Computed values

At the r2SCAN+rVV10 level, the (110) monoclinic Rb$_4$Zr$_6$CCl$_{18}$ surface [C2/m] (terminated by Rb over Cl and Cl) shows a tensile surface stress averaged over directions of 0.1 N/m.